Simulation summary

We ran GW (G0W0 from r²SCAN) on C8H26Al2N4 [P-1, no. 2] (at p = 3 GPa) and found that its calculated Eg (direct) is 6.346 eV.

When ordered ZnS0.5Se0.25Te0.25 [P4/mmm, no. 123] is calculated with SevenNet-0 (machine-learned potential), the lowest zone-center optical phonon frequency (negative if imaginary) is -120.8 cm⁻¹.

When electrons in CuInTiS4 [Imma] is calculated with HSE06 + spin-orbit coupling, the peak relaxation-time-normalized power factor at 300 K with S at least 100 μV K⁻¹ in absolute value is 3.3 ×10¹⁰ W/(m K² s).

We ran HSE06 on Sr2ZnSi [Amm2] and found that its lowest zone-center optical phonon frequency (negative if imaginary) is 93.33 cm⁻¹.

When Hf2Si (dihafnium silicide) [I4/mcm, no. 140] is calculated with r2SCAN, the smallest silicon–silicon separation d_min is 2.59 angstrom and the shortest Hf–Si bond length is 2.79 angstrom.

We ran r2SCAN on Rh6SmGe4 [P-6m2, no. 187] and found that its Fermi-level density of states is 0.35 per eV per atom.

We ran r²SCAN with HSE06 band edges on Ba on K's site in KNa2P3O9 [P-1] (in the growth that favours it most) (remark: further charges may be stable) and found that its midgap formation energy is 0.49 eV.

We ran r²SCAN+rVV10 on tetragonal TiSb2(112) grown on β-Ta2N(11-2-1) and found that its work of separation is 2.58 J/m2, its shortest film–substrate distance is 2.19 angstrom and its CPD is 0.17 eV.